Computed values

Sr$_3$P$_4$ [#43], oxygen dopant on a phosphorus site, Wyckoff position 16b at (0.09, 0.17, 0.99), most favourable chemical potential limit for the defect | r2SCAN+rVV10 with HSE06 band edges (remark: further charges may be stable) | formation energy for E$_F$ in the middle of the band gap 1.86 eV
PrNaO$_2$ [#141], europium dopant on a praseodymium site, under the most favorable growth conditions for the defect | r2SCAN with HSE06 band edges | formation energy for E$_F$ in the middle of the band gap 0.05 eV
Sr$_2$BaAs$_2$ [#164], vacant arsenic site, under the most favorable growth conditions for the defect | r2SCAN+rVV10 with HSE06 band edges (remark: further charges may be stable) | formation energy for E$_F$ in the middle of the band gap 1.07 eV
ordered CdGe$_{0.5}$Si$_{0.5}$P$_2$ [#82], indium dopant on a cadmium site, at (0, 0, 0) on Wyckoff site 2a, growth optimized to form this defect | r2SCAN with HSE06 band edges | formation energy for E$_F$ in the middle of the band gap 0.28 eV
ordered Ba$_{0.5}$Sr$_{0.5}$AgTeF [#99], lithium dopant on a strontium site, under the most favorable growth conditions for the defect | r2SCAN with HSE06 band edges | formation energy for E$_F$ in the middle of the band gap 0.50 eV
sulvanite VCu$_3$S$_4$, magnesium dopant on a copper site, under the most favorable growth conditions for the defect | r2SCAN with HSE06 band edges | formation energy for E$_F$ in the middle of the band gap 1.55 eV
CsHoZnTe3 [Cmcm], Al on Zn's site, in the growth that favours it most | r2SCAN+rVV10 with HSE06 band edges | formation energy for E$_F$ in the middle of the band gap 0.16 eV
Al$_2$BaSb$_2$O$_7$ [#155], antisite aluminum on the antimony sublattice, under the most favorable growth conditions for the defect | r2SCAN with HSE06 band edges (remark: further charges may be stable) | formation energy for E$_F$ in the middle of the band gap 1.63 eV
Al$_{10}$ZnO$_{16}$ [#160], lithium dopant on a zinc site, under the most favorable growth conditions for the defect | r2SCAN with HSE06 band edges (remark: further charges may be stable) | formation energy for E$_F$ in the middle of the band gap 0.01 eV
Lu5GaS9 [P-1], Er on Lu's site, site 2i at 0.25 0.49 0.01, in the growth that favours it most | r2SCAN with HSE06 band edges | formation energy for E$_F$ in the middle of the band gap 0.03 eV
wurtzite ZnSe, cobalt dopant on a zinc site, under the most favorable growth conditions for the defect | r2SCAN with HSE06 band edges | formation energy for E$_F$ in the middle of the band gap 0.04 eV
Sc$_2$ZnS$_4$ [#227], hydrogen interstitial defect, under the most favorable growth conditions for the defect | r2SCAN with HSE06 band edges | formation energy for E$_F$ in the middle of the band gap 1.04 eV